Computed values

DFT (r2SCAN) predicts that CoNi [P4/nmm, no. 129] has a magnetic moment per formula unit of 2.55 μB.

r2SCANh predicts that rock-salt MgSe [Fm-3m] has a magnetic moment per formula unit of 0.00 μB.

r2SCAN+rVV10 gives Hg2PaBr5 [I4/mmm, no. 139] a magnetic moment per formula unit of 0.00 μB.

r2SCAN+D4 predicts that BiCO2I3 [P4mm, no. 99] has a magnetic moment per formula unit of 0.00 μB.

hybrid DFT (HSE06) predicts that Na3SeF [Pm-3m, no. 221] has a net moment per formula unit of 0.00 μB.

DFT-PBEsol predicts that Co3Ni4Pd [P2/m, no. 10] (remark: another spin order may be lower) has a magnetic moment per formula unit of 8.06 μB.

DFT (r2SCAN) gives NaPdZn [Amm2, no. 38] a total magnetic moment per formula unit of 0.00 μB.

r2SCAN+D4 predicts that SiPH6I [Pmn21] has a magnetic moment of 0.00 μB/formula unit.